First-principles data

- NbNiPt (space group C2/c), +4.5% biaxial strain in the (001) plane, other dimensions held: r2SCAN (remark: without LO-TO splitting) highest zone-center phonon frequency 242 cm-1
- Y2SbTe (space group R-3m): PET-MAD-S 1.6 (machine-learned potential) (remark: without LO-TO splitting) highest zone-center phonon frequency 170 cm-1